Computed values

Calculations on triclinic WVMnO₆ in P1̄, #2 with HSE06 yield a calculated least direct gap of 2.72 eV and a calculated band gap with spin-orbit coupling of 2.64 eV.